formula, space group, theory, remark, result
rhombohedral MoO6Te, R-3, r2SCAN meta-GGA, -, vibrational entropy (50 K) 5.6 J/(mol K); vibrational entropy (100 K) 26.4 J/(mol K); vibrational entropy (200 K) 82.4 J/(mol K); vibrational entropy (298 K) 133.6 J/(mol K); vibrational entropy (600 K) 249.6 J/(mol K); vibrational entropy (1000 K) 345.6 J/(mol K)
rhombohedral ordered SrSe0.75S0.25, R-3m, r²SCAN+rVV10, -, isochoric heat capacity (50 K) 19.2 J/(mol K); isochoric heat capacity (100 K) 37.2 J/(mol K); isochoric heat capacity (200 K) 46.0 J/(mol K); isochoric heat capacity (298 K) 48.2 J/(mol K); isochoric heat capacity (600 K) 49.4 J/(mol K); isochoric heat capacity (1000 K) 49.8 J/(mol K)
La2Co2NiPtAs4, C222, PBEsol+DMFT, -, electronic heat capacity coefficient γ 66.72 mJ/(mol K²)
tetragonal FeIrRh2, I4/mmm, r2SCAN meta-GGA, -, energy above hull 20 meV/atom; cohesive energy 5.78 eV/atom; states at Fermi level 0.55 per eV per atom; unenhanced Sommerfeld coefficient 5.20 mJ/(mol K²); density 13.92 g/cm³; formation energy with spin-orbit coupling -0.116 eV/atom
orthorhombic IrNiTa, Cmcm, r2SCAN meta-GGA, -, energy above hull 40 meV/atom; cohesive energy 7.09 eV/atom; states at Fermi level 0.53 per eV per atom; unenhanced Sommerfeld coefficient 3.78 mJ/(mol K²); density 16.26 g/cm³; formation energy with spin-orbit coupling -0.518 eV/atom
rhombohedral C2Hf3MoN2, R-3m, PBEsol+DMFT, -, electronic heat capacity coefficient γ 5.936 mJ/(mol K²)
tetragonal CoSnTi4, P4/mcc, r2SCAN meta-GGA, -, energy above hull 215 meV/atom; cohesive energy 4.60 eV/atom; states at Fermi level 1.01 per eV per atom; unenhanced Sommerfeld coefficient 14.34 mJ/(mol K²); density 5.97 g/cm³; formation energy with spin-orbit coupling -0.151 eV/atom
rhombohedral Co2Ni3, R-3m, PBEsol+DMFT, -, electronic heat capacity coefficient γ 87.45 mJ/(mol K²)
antiperovskite Lu3AlC, Pm-3m, r2SCAN meta-GGA, -, energy above hull 0.0 meV/atom; cohesive energy 5.42 eV/atom; states at Fermi level 0.09 per eV per atom; unenhanced Sommerfeld coefficient 1.05 mJ/(mol K²); density 8.92 g/cm³
Al28.57Mg14.29O57.14 glass, -, r²SCAN+rVV10, a learned potential made the glass, vibrational entropy at 300 K 1.70 k_B per atom; zero-point energy 86.3 meV/atom
RbNdTe4, P4/nbm, r²SCAN+rVV10, -, vibrational entropy (50 K) 58.8 J/(mol K); vibrational entropy (100 K) 135.0 J/(mol K); vibrational entropy (200 K) 229.8 J/(mol K); vibrational entropy (298 K) 288.0 J/(mol K); vibrational entropy (600 K) 391.8 J/(mol K); vibrational entropy (1000 K) 468.0 J/(mol K)
tetragonal FePt3Sc2Si4, P-4m2, r2SCAN meta-GGA, -, energy above hull 70 meV/atom; cohesive energy 5.75 eV/atom; states at Fermi level 0.46 per eV per atom; unenhanced Sommerfeld coefficient 10.9 mJ/(mol K²); density 8.87 g/cm³; formation energy with spin-orbit coupling -0.906 eV/atom